r2SCAN with HSE06 band edges run on ZnCN2 (No. 122), nitrogen antisite on the zinc site finished: zero phonon line (electron capture at charge 0) = 3.27 eV, relaxation energy (electron capture at charge 0) = 0.59 eV, mean phonon energy (electron capture at charge 0) = 62 meV, lower bound on the Huang Rhys factor (electron capture at charge 0) = 9.5, classical barrier to nonradiative capture (electron capture at charge 0) = 3.03 eV, emission peak if radiative (electron capture at charge 0) = 2.68 eV
DFT-HSE06 run on LaYCN2O2 (P3m1), at 15 GPa finished: change in volume = -9.865 %
r2SCAN+rVV10 run on W(100) (Im-3m) with a ScNi2(100) (Fd-3m) overlayer, coincidence cell 4 finished: work of separation = 4.88 J/m², shortest distance across = 2.34 Å, contact potential = -0.0407 eV
DFT-r2SCAN run on Sc3PdPt2In3 (10-10) (No. 189), outermost layer half a plane of ScPdIn, subsurface In finished: surface energy = 1.43 J/m2
DFT-HSE06 run on Y3GeN2 (No. 12) finished: theoretical band gap = 0.00 eV
r2SCAN+rVV10 run on Cd(C4H3N2Cl)2(SCN)2 (No. 2) finished: electrons per atom (filled shells, Cd 4d) = 10, band centre from the valence band top (filled shells, Cd 4d) = -6.85 eV, electrons per atom (filled shells, C 2p) = 2.4, band centre from the valence band top (filled shells, C 2p) = -5.22 eV, electrons per atom (filled shells, N 2p) = 3.6, band centre from the valence band top (filled shells, N 2p) = -3.92 eV
r2SCAN+U run on BiCrPaO5 (C2/c) finished: formation energy = -2.43 eV/atom
r2SCAN+rVV10 run on YB6(111) (calcium hexaboride structure)/CuAu(101) interface finished: work of separation = 2.00 J/m², work of adhesion (at most twice the metal's surface energy) = 2.00 J/m², contact angle = 65 degrees, spacing = 1.65 Å